We ran r2SCAN with HSE06 band edges on hydrogen at an interstitial site (H_i) in HgRh2Se4 in Fd-3m, no. 227 (at the chemical potential limit most favorable to the defect) and found that its formation energy E_f of the defect with charge +1 for a Fermi level at the top of the valence band is 1.03 eV and its formation energy E_f of the defect with charge 0 for a Fermi level at the top of the valence band is 1.97 eV.

When a tellurium interstitial (Te_i) in BiSb3Te6 in Cm, no. 8 (at the chemical potential limit most favorable to the defect) is calculated with r2SCAN+rVV10 with HSE06 band edges, the formation energy E_f of the defect with charge +4 for a Fermi level at the top of the valence band is 1.95 eV, the formation energy E_f of the defect with charge +3 for a Fermi level at the top of the valence band is 2.27 eV, the formation energy E_f of the defect with charge +2 for a Fermi level at the top of the valence band is 2.12 eV, the formation energy E_f of the defect with charge +1 for a Fermi level at the top of the valence band is 2.34 eV, the formation energy E_f of the defect with charge 0 for a Fermi level at the top of the valence band is 2.53 eV and the formation energy E_f of the defect with charge -2 for a Fermi level at the top of the valence band is 4.00 eV.

We ran r2SCAN with HSE06 band edges on a lanthanum atom occupying a calcium lattice site (LaCa) in Ca2Hf7O16 in R-3, no. 148 (at the chemical potential limit most favorable to the defect) and found that its formation energy E_f of the defect with charge +1 for a Fermi level at the top of the valence band is -4.48 eV.

We ran r2SCAN with HSE06 band edges on interstitial O in AlTaO4 in C2/m (in the growth that favours it most) (remark: further charges may be stable) and found that its formation energy E_f of the defect with charge +2 for a Fermi level at the top of the valence band is 0.81 eV, its formation energy E_f of the defect with charge +1 for a Fermi level at the top of the valence band is 0.98 eV, its formation energy E_f of the defect with charge 0 for a Fermi level at the top of the valence band is 2.78 eV, its formation energy E_f of the defect with charge -1 for a Fermi level at the top of the valence band is 5.75 eV and its formation energy E_f of the defect with charge -2 for a Fermi level at the top of the valence band is 8.68 eV.

When an erbium atom occupying a barium lattice site (ErBa) in BaAl2Te4 in P4/nbm, no. 125 (at the chemical potential limit most favorable to the defect) is calculated with r2SCAN+rVV10 with HSE06 band edges, the formation energy E_f of the defect with charge +1 for a Fermi level at the top of the valence band is -0.48 eV and the formation energy E_f of the defect with charge 0 for a Fermi level at the top of the valence band is 1.72 eV.

We ran r2SCAN with HSE06 band edges on La on Ba's site in LiBa2ReN4 in P21/m (site 2e at 0.76 0.25 0.95, in the growth that favours it most) (remark: further charges may be stable) and found that its formation energy E_f of the defect with charge +1 for a Fermi level at the top of the valence band is -2.41 eV.

When a Dy atom occupying a Cu lattice site in Cu2MgSiTeSe3 in Cm (in the growth that favours it most) is calculated with r2SCAN with HSE06 band edges (remark: further charges may be stable), the formation energy E_f of the defect with charge +2 for a Fermi level at the top of the valence band is 1.46 eV, the formation energy E_f of the defect with charge +1 for a Fermi level at the top of the valence band is 2.62 eV and the formation energy E_f of the defect with charge 0 for a Fermi level at the top of the valence band is 3.75 eV.

When the calcium vacancy (VCa) in Ca3In2As4 in Pnnm, no. 58 (4g site at (0.28, 0.2, 0), under growth conditions most favorable to the defect) is calculated with r2SCAN+rVV10 with HSE06 band edges, the formation energy E_f of the defect with charge 0 for a Fermi level at the top of the valence band is 1.80 eV, the formation energy E_f of the defect with charge -1 for a Fermi level at the top of the valence band is 1.81 eV and the formation energy E_f of the defect with charge -2 for a Fermi level at the top of the valence band is 1.85 eV.

When Pr on Mg's site in Mg3Al14O24 in Cm (site 2a at 0 0 0, in the growth that favours it most) is calculated with r2SCAN with HSE06 band edges (remark: further charges may be stable), the formation energy E_f of the defect with charge +1 for a Fermi level at the top of the valence band is -1.99 eV and the formation energy E_f of the defect with charge -1 for a Fermi level at the top of the valence band is 11.16 eV.

We ran r2SCAN+rVV10 with HSE06 band edges on an arsenic atom occupying a phosphorus lattice site (AsP) in SrIn2P2 in P63/mmc, no. 194 (at the chemical potential limit most favorable to the defect) and found that its formation energy E_f of the defect with charge 0 for a Fermi level at the top of the valence band is 0.01 eV.

When Al vacancy in Ti2Pd2AlSb in I-42d (in the growth that favours it most) is calculated with r2SCAN with HSE06 band edges, the formation energy E_f of the defect with charge -3 for a Fermi level at the top of the valence band is 5.37 eV.

We ran r2SCAN+rVV10 with HSE06 band edges on the arsenic vacancy (VAs) in MgGa2SnAs4 in I-42m, no. 121 (at the chemical potential limit most favorable to the defect) and found that its formation energy E_f of the defect with charge +3 for a Fermi level at the top of the valence band is 2.35 eV, its formation energy E_f of the defect with charge +2 for a Fermi level at the top of the valence band is 1.94 eV, its formation energy E_f of the defect with charge +1 for a Fermi level at the top of the valence band is 1.42 eV, its formation energy E_f of the defect with charge 0 for a Fermi level at the top of the valence band is 2.28 eV, its formation energy E_f of the defect with charge -1 for a Fermi level at the top of the valence band is 3.19 eV and its formation energy E_f of the defect with charge -2 for a Fermi level at the top of the valence band is 4.52 eV.

When P on Si's site in Cu2ZnSiTe3S in Cm (in the growth that favours it most) is calculated with r2SCAN with HSE06 band edges, the formation energy E_f of the defect with charge +1 for a Fermi level at the top of the valence band is 1.34 eV, the formation energy E_f of the defect with charge 0 for a Fermi level at the top of the valence band is 1.83 eV and the formation energy E_f of the defect with charge -1 for a Fermi level at the top of the valence band is 2.59 eV.

When a sulfur antisite on the selenium site (SSe) in CdZn4Se4S in Imm2, no. 44 (Wyckoff 4d, x = 0, y = 0.1, z = 0.28, most favourable chemical potentials for this defect) is calculated with r2SCAN with HSE06 band edges, the formation energy E_f of the defect with charge 0 for a Fermi level at the top of the valence band is 0.13 eV.

We ran r2SCAN with HSE06 band edges on a lithium antisite on the samarium site (LiSm) in Li3SmSb2 in P-3m1, no. 164 (at the chemical potential limit most favorable to the defect) (remark: further charges may be stable) and found that its formation energy E_f of the defect with charge 0 for a Fermi level at the top of the valence band is 0.49 eV, its formation energy E_f of the defect with charge -1 for a Fermi level at the top of the valence band is 0.49 eV and its formation energy E_f of the defect with charge -2 for a Fermi level at the top of the valence band is 0.51 eV.

When N on Si's site in alpha-Si3N4 in P31c (site 6c at 0.08 0.51 0, in the growth that favours it most) is calculated with r2SCAN with HSE06 band edges (remark: further charges may be stable), the formation energy E_f of the defect with charge +1 for a Fermi level at the top of the valence band is 8.22 eV, the formation energy E_f of the defect with charge 0 for a Fermi level at the top of the valence band is 9.44 eV, the formation energy E_f of the defect with charge -1 for a Fermi level at the top of the valence band is 12.61 eV, the formation energy E_f of the defect with charge -2 for a Fermi level at the top of the valence band is 16.18 eV and the formation energy E_f of the defect with charge -3 for a Fermi level at the top of the valence band is 20.36 eV.

We ran r2SCAN with HSE06 band edges on Ga vacancy in Zr2Pt2GaSb in I-42d (in the growth that favours it most) (remark: further charges may be stable) and found that its formation energy E_f of the defect with charge 0 for a Fermi level at the top of the valence band is 2.91 eV, its formation energy E_f of the defect with charge -2 for a Fermi level at the top of the valence band is 4.64 eV and its formation energy E_f of the defect with charge -3 for a Fermi level at the top of the valence band is 5.72 eV.

We ran r2SCAN+rVV10 with HSE06 band edges on interstitial H in HgCd2Se2S in Cmc21 (in the growth that favours it most) and found that its formation energy E_f of the defect with charge +1 for a Fermi level at the top of the valence band is 0.43 eV, its formation energy E_f of the defect with charge 0 for a Fermi level at the top of the valence band is 1.62 eV and its formation energy E_f of the defect with charge -1 for a Fermi level at the top of the valence band is 3.59 eV.

When an oxygen interstitial (O_i) in polar orthorhombic HfO2 in Pca21, no. 29 (at the chemical potential limit most favorable to the defect) is calculated with r2SCAN with HSE06 band edges, the formation energy E_f of the defect with charge +2 for a Fermi level at the top of the valence band is 1.32 eV, the formation energy E_f of the defect with charge +1 for a Fermi level at the top of the valence band is 2.05 eV, the formation energy E_f of the defect with charge 0 for a Fermi level at the top of the valence band is 2.83 eV and the formation energy E_f of the defect with charge -2 for a Fermi level at the top of the valence band is 7.24 eV.

We ran r2SCAN+rVV10 with HSE06 band edges on V on Zn's site in Ba2ZnBi2 in Ibam (in the growth that favours it most) and found that its formation energy E_f of the defect with charge +3 for a Fermi level at the top of the valence band is 1.61 eV, its formation energy E_f of the defect with charge +2 for a Fermi level at the top of the valence band is 0.89 eV, its formation energy E_f of the defect with charge +1 for a Fermi level at the top of the valence band is 0.63 eV, its formation energy E_f of the defect with charge 0 for a Fermi level at the top of the valence band is 0.91 eV, its formation energy E_f of the defect with charge -1 for a Fermi level at the top of the valence band is 1.61 eV and its formation energy E_f of the defect with charge -2 for a Fermi level at the top of the valence band is 2.58 eV.

We ran r2SCAN with HSE06 band edges on Sn on Bi's site in Bi6MgO8(SO4)2 in C2 (site 4c at 0.15 0.51 0.65, in the growth that favours it most) and found that its formation energy E_f of the defect with charge 0 for a Fermi level at the top of the valence band is 1.93 eV and its formation energy E_f of the defect with charge -1 for a Fermi level at the top of the valence band is 3.93 eV.

We ran r2SCAN+rVV10 with HSE06 band edges on the bismuth vacancy (VBi) in Ba2BiInS5 in Cmc21, no. 36 (at the chemical potential limit most favorable to the defect) (remark: further charges may be stable) and found that its formation energy E_f of the defect with charge +3 for a Fermi level at the top of the valence band is 0.09 eV, its formation energy E_f of the defect with charge +2 for a Fermi level at the top of the valence band is 0.53 eV, its formation energy E_f of the defect with charge +1 for a Fermi level at the top of the valence band is 0.76 eV, its formation energy E_f of the defect with charge -1 for a Fermi level at the top of the valence band is 2.84 eV and its formation energy E_f of the defect with charge -3 for a Fermi level at the top of the valence band is 4.90 eV.

We ran r2SCAN with HSE06 band edges on interstitial C in rhombohedral Al4C3 in R-3m (in the growth that favours it most) and found that its formation energy E_f of the defect with charge +4 for a Fermi level at the top of the valence band is 2.18 eV, its formation energy E_f of the defect with charge +3 for a Fermi level at the top of the valence band is 2.55 eV, its formation energy E_f of the defect with charge +2 for a Fermi level at the top of the valence band is 2.34 eV, its formation energy E_f of the defect with charge +1 for a Fermi level at the top of the valence band is 2.68 eV, its formation energy E_f of the defect with charge 0 for a Fermi level at the top of the valence band is 3.60 eV and its formation energy E_f of the defect with charge -1 for a Fermi level at the top of the valence band is 5.03 eV.

When a vanadium atom occupying a copper lattice site in P-phase Cu2MoS4 (at the chemical potential limit most favorable to the defect) is calculated with r2SCAN+rVV10 with HSE06 band edges (remark: further charges may be stable), the formation energy E_f of the defect with charge +2 for a Fermi level at the top of the valence band is 2.27 eV, the formation energy E_f of the defect with charge +1 for a Fermi level at the top of the valence band is 1.94 eV, the formation energy E_f of the defect with charge 0 for a Fermi level at the top of the valence band is 2.42 eV, the formation energy E_f of the defect with charge -1 for a Fermi level at the top of the valence band is 4.23 eV and the formation energy E_f of the defect with charge -2 for a Fermi level at the top of the valence band is 6.92 eV.

We ran r2SCAN with HSE06 band edges on the oxygen vacancy (VO) in BaSr2MgSi2O8 in P-3m1, no. 164 (Wyckoff position 6i (0.18, 0.82, 0.68), at the chemical potential limit that most favours the defect) (remark: further charges may be stable) and found that its formation energy E_f of the defect with charge +2 for a Fermi level at the top of the valence band is -5.48 eV, its formation energy E_f of the defect with charge +1 for a Fermi level at the top of the valence band is -1.86 eV, its formation energy E_f of the defect with charge 0 for a Fermi level at the top of the valence band is 1.31 eV, its formation energy E_f of the defect with charge -1 for a Fermi level at the top of the valence band is 7.67 eV and its formation energy E_f of the defect with charge -2 for a Fermi level at the top of the valence band is 13.95 eV.

When the beryllium vacancy (VBe) in SrBe2N2 in I4/mcm, no. 140 (at the chemical potential limit most favorable to the defect) is calculated with r2SCAN with HSE06 band edges, the formation energy E_f of the defect with charge +4 for a Fermi level at the top of the valence band is 0.99 eV, the formation energy E_f of the defect with charge +3 for a Fermi level at the top of the valence band is 1.08 eV, the formation energy E_f of the defect with charge 0 for a Fermi level at the top of the valence band is 3.30 eV, the formation energy E_f of the defect with charge -1 for a Fermi level at the top of the valence band is 4.74 eV and the formation energy E_f of the defect with charge -2 for a Fermi level at the top of the valence band is 6.55 eV.

We ran r2SCAN with HSE06 band edges on a copper antisite on the silver site (CuAg) in AgCuS in Pnma, no. 62 (at the chemical potential limit most favorable to the defect) and found that its formation energy E_f of the defect with charge 0 for a Fermi level at the top of the valence band is 0.23 eV and its formation energy E_f of the defect with charge -2 for a Fermi level at the top of the valence band is 3.12 eV.

We ran r2SCAN+rVV10 with HSE06 band edges on the selenium vacancy (VSe) in TlCuThSe3 in Cmcm, no. 63 (Wyckoff position 8f (0, 0.37, 0.57), at the chemical potential limit most favorable to the defect) (remark: further charges may be stable) and found that its formation energy E_f of the defect with charge -4 for a Fermi level at the top of the valence band is 12.28 eV.

We ran r2SCAN with HSE06 band edges on a nitrogen atom occupying an oxygen lattice site (NO) in huntite-type NdGa3(BO3)4 (9e (0.59, 0, 0.5), under optimal growth conditions for forming this defect) (remark: further charges may be stable) and found that its formation energy E_f of the defect with charge 0 for a Fermi level at the top of the valence band is 2.63 eV and its formation energy E_f of the defect with charge -1 for a Fermi level at the top of the valence band is 4.98 eV.

When a silicon antisite on the nitrogen site (SiN) in orthorhombic BeSiN2 (4a site, fractional coordinates 0.08, 0.62, 0.37, growth limit where the defect forms most readily) is calculated with r2SCAN with HSE06 band edges (remark: further charges may be stable), the formation energy E_f of the defect with charge +3 for a Fermi level at the top of the valence band is 0.37 eV, the formation energy E_f of the defect with charge +2 for a Fermi level at the top of the valence band is 2.12 eV, the formation energy E_f of the defect with charge +1 for a Fermi level at the top of the valence band is 4.44 eV, the formation energy E_f of the defect with charge 0 for a Fermi level at the top of the valence band is 7.16 eV and the formation energy E_f of the defect with charge -1 for a Fermi level at the top of the valence band is 11.05 eV.

We ran r2SCAN+rVV10 with HSE06 band edges on a nitrogen atom occupying a selenium lattice site (NSe) in Cd2ZnTe2Se in Cmc21, no. 36 (at the chemical potential limit most favorable to the defect) and found that its formation energy E_f of the defect with charge 0 for a Fermi level at the top of the valence band is 2.80 eV and its formation energy E_f of the defect with charge -1 for a Fermi level at the top of the valence band is 2.86 eV.

When interstitial In in YInO3 in P63cm (in the growth that favours it most) is calculated with r2SCAN with HSE06 band edges (remark: further charges may be stable), the formation energy E_f of the defect with charge +3 for a Fermi level at the top of the valence band is -3.71 eV and the formation energy E_f of the defect with charge +1 for a Fermi level at the top of the valence band is 2.11 eV.